Calculated properties

r2SCAN+rVV10 run on 1T-niobium(IV) telluride finished: largest spin magnetic moment in an atom-centered sphere = 0.21 μB